First-principles data

## Cu2Ge3O8 in C2/m
r2SCAN results
Cu rms displacement from equilibrium along a, ⟨u_a²⟩^(1/2), at 298 K: 0.067 angstrom
root mean square displacement (RMSD) of Cu along the crystallographic b axis at 298 K: 0.066 angstrom
Cu c-axis RMS displacement at 298 K: 0.082 angstrom
Ge rms displacement from equilibrium along a, ⟨u_a²⟩^(1/2), at 298 K: 0.067 angstrom
root mean square displacement (RMSD) of Ge along the crystallographic b axis at 298 K: 0.053 angstrom
Ge c-axis RMS displacement at 298 K: 0.056 angstrom

## monoclinic potassium hydrogen phosphoramidate in P21/c
r2SCAN results
H rms displacement from equilibrium along a, ⟨u_a²⟩^(1/2), at 298 K: 0.162 angstrom
root mean square displacement (RMSD) of H along the crystallographic b axis at 298 K: 0.162 angstrom
H c-axis RMS displacement at 298 K: 0.164 angstrom